Simulation summary

At the r2SCAN level, MnNiRh4Ga2 (space group P4/mmm, tetragonal) shows an absorption of a small sphere in water (400 to 700 nm) of 13 μm²/μm³ and an absorption of a small sphere in water (700 to 1350 nm) of 3.8 μm²/μm³.

At the r²SCAN+rVV10 level, PtSe2 (0001) deposited on MgGeO3 (11-1) shows a shortest distance across of 2.52 Å and an interface dipole of -2.11 eV.